With PBE, we obtain for NaH (space group F-43m, no. 216) a mass per unit volume of 1.12 g/cm^3 and an atomization energy per atom of 1.82 eV atom⁻¹. Experimentally, NaH (Fm-3m) has a cohesive energy of 1.98 eV per atom. Experimentally, NaH (rock-salt, Fm-3m) has a density of 1.363 g/cm³.
With r2SCAN, we obtain for Fe<sub>6</sub>Ge<sub>5</sub> (space group C2/m, no. 12) a mass per unit volume of 8.00 g/cm^3, an energy relative to the most stable decomposition products of 103 meV per atom, an atomization energy per atom of 4.26 eV atom⁻¹ and a density of states at the Fermi energy of 0.42 per eV per atom.
Calculations on Tl<sub>7</sub>Ga<sub>2</sub>Cl<sub>11</sub> (space group P1, no. 1) with PBE yield a mass per unit volume of 4.33 g/cm^3, an energy relative to the most stable decomposition products of 3 meV per atom and an atomization energy per atom of 2.83 eV atom⁻¹.
Calculations on cubic Laves phase LuAl2 (space group Fd-3m) with r2SCAN yield a mass per unit volume of 6.65 g/cm^3, an atomization energy per atom of 4.38 eV atom⁻¹ and a density of states at the Fermi energy of 0.56 per eV per atom. Measurements on LuAl2 (Fd-3m) find a density of 6.552 g/cm³ (X-ray density).
Calculations on Lu6Ni2Sn (space group Immm) with PBE yield a mass per unit volume of 9.99 g/cm^3, an energy relative to the most stable decomposition products of 1 meV per atom, an atomization energy per atom of 4.61 eV atom⁻¹ and a density of states at the Fermi energy of 0.83 per eV per atom.
With r2SCAN, we obtain for CsZr3Bi3Te (space group R-3m) a mass per unit volume of 7.39 g/cm^3, an energy relative to the most stable decomposition products of 93 meV per atom, an atomization energy per atom of 3.96 eV atom⁻¹ and a density of states at the Fermi energy of 0.39 per eV per atom.
With PBE, we obtain for NbOF (space group R3m) a mass per unit volume of 5.14 g/cm^3, an energy relative to the most stable decomposition products of 227 meV per atom and an atomization energy per atom of 6.12 eV atom⁻¹.
With r2SCAN, we obtain for MnZnGe (space group P4/nmm, no. 129) a mass per unit volume of 6.78 g/cm^3, an energy relative to the most stable decomposition products of 39 meV per atom, an atomization energy per atom of 2.93 eV atom⁻¹ and a density of states at the Fermi energy of 0.40 per eV per atom.
Calculations on Sc<sub>2</sub>Ni<sub>6</sub>B (space group Fm-3m, no. 225) with r2SCAN yield a mass per unit volume of 7.10 g/cm^3, an energy relative to the most stable decomposition products of -16 meV per atom, an atomization energy per atom of 5.17 eV atom⁻¹ and a density of states at the Fermi energy of 0.53 per eV per atom.
Calculations on ZrNiBe<sub>2</sub> (space group P2<sub>1</sub>/m, no. 11) (spin-paired calculation) with r2SCAN yield a mass per unit volume of 5.64 g/cm^3, an atomization energy per atom of 4.78 eV atom⁻¹ and a density of states at the Fermi energy of 0.61 per eV per atom.
Calculations on MgPd (space group P4/mmm) with r2SCAN yield a mass per unit volume of 6.92 g/cm^3 and a density of states at the Fermi energy of 0.34 per eV per atom.
Calculations on β-InI<sub>3</sub> with r2SCAN+rVV10 yield a mass per unit volume of 4.79 g/cm^3, an energy relative to the most stable decomposition products of 33 meV per atom and an atomization energy per atom of 2.33 eV atom⁻¹. As measured, InI3 (P21/c) has a density of 4.69 g/cm³ (monoclinic, 298 K) and a cohesive energy of 2.06 eV per atom (heats of formation).
With r2SCAN, we obtain for Rb<sub>4</sub>(O<sub>2</sub>)<sub>3</sub> (space group Fdd2, no. 43) a mass per unit volume of 3.64 g/cm^3, an energy relative to the most stable decomposition products of -4 meV per atom, an atomization energy per atom of 3.02 eV atom⁻¹ and a density of states at the Fermi energy of 0.44 per eV per atom. In experiments on Rb4(O2)3 (I-43d), the density is 3.53 g/cm³ (273 K).
With r2SCAN+U, we obtain for Sr<sub>2</sub>FeAlO<sub>5</sub> (space group Ima2, no. 46) a mass per unit volume of 4.76 g/cm^3 and an energy relative to the most stable decomposition products of 3 meV per atom.
Calculations on Ba<sub>2</sub>BiUO<sub>6</sub> (space group R-3, no. 148) with r2SCAN yield a mass per unit volume of 7.90 g/cm^3, an energy relative to the most stable decomposition products of 17 meV per atom and an atomization energy per atom of 5.78 eV atom⁻¹.
With r2SCAN, we obtain for Eu<sub>2</sub>Pd<sub>3</sub>AuGa<sub>4</sub> (space group P-4m2, no. 115) a mass per unit volume of 9.24 g/cm^3, an energy relative to the most stable decomposition products of 44 meV per atom, an atomization energy per atom of 3.87 eV atom⁻¹ and a density of states at the Fermi energy of 0.70 per eV per atom.
Calculations on RbPt<sub>2</sub>CdIn (space group I-4m2, no. 119) with r2SCAN yield a mass per unit volume of 9.66 g/cm^3, an atomization energy per atom of 3.44 eV atom⁻¹ and a density of states at the Fermi energy of 0.38 per eV per atom.
Calculations on PbMg(CO<sub>3</sub>)<sub>2</sub> (space group R-3, no. 148) with rev-vdW-DF2 yield a mass per unit volume of 4.96 g/cm^3 and an energy relative to the most stable decomposition products of -1 meV per atom.
With r2SCAN+rVV10, we obtain for Ag2BeCl4 (space group I-42m) a mass per unit volume of 3.55 g/cm^3, an energy relative to the most stable decomposition products of 51 meV per atom and an atomization energy per atom of 3.28 eV atom⁻¹.
Calculations on MgZrCu<sub>2</sub> (space group Fm-3m, no. 225) with r2SCAN yield a mass per unit volume of 6.30 g/cm^3, an energy relative to the most stable decomposition products of -32 meV per atom, an atomization energy per atom of 3.98 eV atom⁻¹ and a density of states at the Fermi energy of 0.39 per eV per atom.
Calculations on Nb<sub>2</sub>MoWS<sub>2</sub>Se<sub>6</sub> (space group Pmm2, no. 25) (superlattice with 1/1 periodicity) with r2SCAN+rVV10 yield a mass per unit volume of 6.678 g/cm^3, a mean nearest-neighbor separation of 2.502 Å, an a-axis length of 3.360 Å, a b lattice parameter of 12.78 Å, a lattice constant c of 5.813 Å and an average distance between W and its 6 nearest neighbours of 2.502 Å.
Calculations on Li4Ti3O8 (space group F222) with r2SCAN+U yield a mass per unit volume of 3.52 g/cm^3 and an energy relative to the most stable decomposition products of 47 meV per atom.
With r2SCAN, we obtain for Y<sub>2</sub>H<sub>2</sub>O (space group P-3m1, no. 164) a mass per unit volume of 5.29 g/cm^3, an energy relative to the most stable decomposition products of 45 meV per atom, an atomization energy per atom of 4.88 eV atom⁻¹ and a density of states at the Fermi energy of 0.15 per eV per atom.
With r2SCAN, we obtain for TlCrSe<sub>2</sub> (space group P-3m1, no. 164) a mass per unit volume of 7.24 g/cm^3, an energy relative to the most stable decomposition products of -5 meV per atom and an atomization energy per atom of 3.38 eV atom⁻¹.
With r2SCAN, we obtain for SbSeI (space group C2/m) a mass per unit volume of 5.00 g/cm^3, an energy relative to the most stable decomposition products of 13 meV per atom and an atomization energy per atom of 2.46 eV atom⁻¹. In the lab, SbSeI (Pnma) shows a density of 5.88 g/cm³ (298 K, X-ray).
With r2SCAN, we obtain for Rb<sub>4</sub>Fe<sub>10</sub>O<sub>17</sub> (space group P1, no. 1) a mass per unit volume of 4.46 g/cm^3, an energy relative to the most stable decomposition products of 42 meV per atom and an atomization energy per atom of 4.86 eV atom⁻¹.
With r2SCAN, we obtain for CsGaO<sub>2</sub> (space group Immm, no. 71) a mass per unit volume of 4.52 g/cm^3, an energy relative to the most stable decomposition products of 107 meV per atom and an atomization energy per atom of 4.19 eV atom⁻¹.
Calculations on Li<sub>2</sub>MnOS (space group I2<sub>1</sub>2<sub>1</sub>2<sub>1</sub>, no. 24) with r2SCAN yield a mass per unit volume of 3.14 g/cm^3, an energy relative to the most stable decomposition products of 8 meV per atom and an atomization energy per atom of 4.10 eV atom⁻¹.
With r2SCAN, we obtain for Ac<sub>2</sub>MgSiO<sub>6</sub> (space group P6<sub>3</sub>mc, no. 186) a mass per unit volume of 8.31 g/cm^3, an energy relative to the most stable decomposition products of 91 meV per atom and an atomization energy per atom of 6.42 eV atom⁻¹.
Calculations on YSbSe (space group P4/nmm) with r2SCAN+rVV10 yield a mass per unit volume of 6.38 g/cm^3, an energy relative to the most stable decomposition products of -25 meV per atom, an atomization energy per atom of 4.84 eV atom⁻¹ and a density of states at the Fermi energy of 0.07 per eV per atom.
Calculations on Mg<sub>2</sub>AgRh (space group Fm-3m, no. 225) with PBEsol yield a mass per unit volume of 6.779 g/cm^3, a mean nearest-neighbor separation of 2.743 Å, an a-axis length of 6.334 Å, an average distance between Rh and its 8 nearest neighbours of 2.743 Å and an average distance between Ag and its 8 nearest neighbours of 2.743 Å.
Calculations on ScS (space group P6<sub>3</sub>/mmc, no. 194) with r2SCAN yield a mass per unit volume of 3.55 g/cm^3, an atomization energy per atom of 5.55 eV atom⁻¹ and a density of states at the Fermi energy of 0.536 per eV per atom. Experiment gives ScS (Fm-3m) a density of 3.66 g/cm³ (x-ray).